Calculated properties

Within r²SCAN, Tb2FeC4 [Ibam] is found to have an αa (300 K) of 1.8 ×10⁻⁶ K⁻¹, an axial thermal expansivity (1/b)(db/dT) at 300 K of 12.4 ×10⁻⁶ K⁻¹ and a coefficient of thermal expansion (CTE) in the c direction at 300 K of 7.5 ×10⁻⁶ K⁻¹.
Within r²SCAN, V5Cr4Ir [P4/mmm] is found to have a mean Bader effective charge QB of V of 0.61 e, a mean Bader effective charge QB of Cr of -0.40 e and a mean Bader effective charge QB of Ir of -1.42 e.
Within r²SCAN, Y4ScRh5 [P4/mmm] is found to have a small-sphere absorption in water over the 400–700 nm range of 23 μm²/μm³ and a small-sphere absorption in water over the 700–1350 nm range of 6.1 μm²/μm³.
KCeCoF6 [P-31c] was studied in r2SCAN+U, where its energy separation to the next valence band of the same spin equals 0.00 eV and its ΔE to VB top of opposite spin equals 1.93 eV.
Within r2SCAN+rVV10, Rb3Pd2Br7 [I4/mmm] is found to have an electron DOS mass mde of 1.7 m_0, a NC (300 K) of 5.7e+19 cm⁻³, a CB1–CB2 separation within the CBM spin channel of 1.13 eV, a hole mass of 0.22 m_0, a valence band DOS mass of 1.4 m_0 and a 300 K effective density of valence-band states NV of 4.2e+19 cm⁻³.
Within r2SCAN+rVV10, Ba3GaBi [C2/m] is found to have a C44 of 12.1 GPa, a C55 of 8.6 GPa, a C66 of 9.0 GPa, a C15 of -6.5 GPa, a C25 of -1.1 GPa and a C35 of -3.9 GPa.
Within r²SCAN, Sr2MgCu4Sn3 [P-4m2] is found to have a calculated Eg of 0.00 eV.
Within r2SCAN+SOC, La3Te2S [P-3m1] is found to have a formation energy of -2.02 eV/atom.
Within HSE06, CuZnO2 [P42/mmc] (temperature: 300) (remark: without scattering by spins) is found to have a κL along the highest-κL direction (BTE, HSE06, 300 K) of 41.77 W/mK, a mean phonon thermal conductivity κph at 300 K for isotopically pure material (Boltzmann transport, HSE06) of 35.35 W/mK, a BTE-calculated a-axis lattice thermal conductivity κL at T = 300 K at the HSE06 level of 41.77 W/mK, a κ_lat along the b axis at 300 K from the phonon Boltzmann equation in HSE06 of 41.77 W/mK and a lattice part of the thermal conductivity parallel to c at 300 K (Boltzmann transport theory, HSE06 hybrid DFT) of 16.73 W/mK.
A Li_Be center in Be2TeS [I-42d] was studied in r2SCAN with HSE06 band edges (remark: further charges may be stable), where its E_ZPL (electron capture, initial charge 0) equals 2.25 eV.
Pnma Sb2S3(100) on R-3c LaAlO3(10-14) was studied in r2SCAN+rVV10, where its W_sep equals 0.67 J m-2, its shortest interfacial contact distance equals 2.29 Å and its interface dipole Δ equals 0.16 eV.
Within r2SCAN+rVV10, Tl5SrTiNbSe8 [P21] is found to have a crystal density of 6.41 g/cm^3, an E_hull (compound itself excluded from the hull) of 33 meV per atom and a cohesive energy Ec of 3.88 eV/atom.